Calculated properties

[r²SCAN+rVV10] Ga (001)/Sr3GaN3 (0001) junction: shortest nearest-neighbor distance across the interface = 2.05 Å, interface dipole potential step ΔV = 2.03 eV